Calculated properties

Q: What does HSE give for SrHgSiS4 (space group No. 40)?
A: The calculated Eg is 2.94 eV.

Task: estimate the r²SCAN result for RbAu (space group No. 115).
Answer: calculated Eg 0.00 eV